Crystal, Symmetry, System, Theory, Remark, Result
Zn2WO4, C2/c, "Cl on O's site, site 8f at 0.15 0.29 0.68", HSE06 hybrid DFT, further charges may be stable, (1+/0) donor level above the valence band 0.61 eV; (1+/0) donor level below the conduction band 1.26 eV; (0/1−) acceptor level above the valence band 0.98 eV; (0/1−) acceptor level below the conduction band 0.89 eV
Sr2BN2F, Pnma, Be on B's site, r2SCAN with HSE06 band edges, -, (0/1−) acceptor level above the valence band 1.03 eV; (0/1−) acceptor level below the conduction band 2.71 eV
OsNiF6, R-3, -, r2SCAN meta-GGA, -, total magnetic moment per atom 0.5 Bohr magnetons per atom
triclinic Zr3Hf2YN6, P-1, "neutral Zr_Hf, 36-atom supercell, elemental reference states", MACE-MPA-0 (machine-learned potential), -, defect formation energy 0.2 eV
LiLuZn2Te4, R3m, -, "HSE06 with spin-orbit coupling where it matters, over all directions", -, electron effective mass m* 0.48 m_e
orthorhombic HfZn4N4, Cmcm, -, "PET-MAD, harmonic, on a structure that the potential relaxed and DFT didn't", -, "minimum optical mode frequency at Γ from a machine-learning force field (MLFF, imaginary modes negative) 85 cm^-1; highest zone-centre mode wavenumber from an ML force field neglecting LO/TO splitting 725 cm^-1; lowest phonon frequency at cell-doubling wavevectors from a machine-learning potential (negative if imaginary) 66 cm^-1; largest imaginary phonon frequency from a machine-learning potential (given as negative, 0 if none) 0 cm^-1; MLIP maximum phonon frequency 730 cm^-1; mean phonon frequency ⟨ω⟩ (MLIP) 313 cm^-1"
orthorhombic PuMgCsTe3, Cmcm, -, r2SCAN+rVV10 shifted to the HSE06 gap, -, high-frequency dielectric constant 5.31
rhombohedral IrLa2Sr, R-3m, -, r2SCAN meta-GGA, -, Sr local moment 0.07 Bohr magnetons
orthorhombic AuPtMo, Cmmm, lattice parameters set to MoPdPt values, r2SCAN meta-GGA, -, density of states within about 0.2 eV of the Fermi energy 0.631 states/eV per atom; VRH shear modulus G 106.2 GPa; polycrystalline Young's modulus (Hill) 285.3 GPa; Poisson's ratio (Voigt–Reuss–Hill average) 0.344; longitudinal wave velocity of the polycrystalline aggregate 4.989 km/s; transverse acoustic velocity vT in polycrystalline form 2.433 km/s
cubic Cr4InCoSe8, F-43m, for T = 300 K, r2SCAN meta-GGA, -, median mean free path of heat-carrying phonons 32 nm; median vg of heat-carrying phonons 2.2 km/s; thermal-conductivity-weighted median phonon lifetime 11 ps
herzenbergite (SnS), -, "+2.4% (010) biaxial strain, out-of-plane dimension fixed", PET-OMat-S (machine-learned potential), without LO-TO splitting, ω_max(Γ) 277 cm^-1
NbSn2S3Se3, P3m1, -, rVV10, -, density of states within about 0.4 eV of the Fermi energy 0.280 states/eV per atom
tetragonal Pd3Co, P4/mmm, -, MEAM (force field), without LO-TO splitting, ω_max(Γ) 295 cm^-1
orthorhombic TiZrSc, Cmcm, -, r2SCAN meta-GGA, -, first-neighbor distance r(Ti–Ti) 2.60 Å; first-neighbor distance r(Zr–Ti) 3.03 Å; first-neighbor distance r(Sc–Ti) 3.04 Å
hexagonal In3PO4, P6_3, "N_O, growth environment in which the defect forms most readily, lattice site 2b (1/3, 2/3, 0.19)", r2SCAN with HSE06 band edges, -, energy of formation for net charge 0 with the electron chemical potential at the VBM 1.18 eV; energy of formation for net charge -1 with the electron chemical potential at the VBM 1.21 eV
rhombohedral AlSe, R-3m, -, r2SCAN+rVV10, -, average volume per atom 25 Å3/atom